MACE-MPA-0 (machine-learned potential) run on Ni2PtSc3 (P4/mmm, tetragonal) finished: volume of the conventional unit cell = 99.80 Å³, number of formula units Z = 1, volume per atom = 16.63 Å³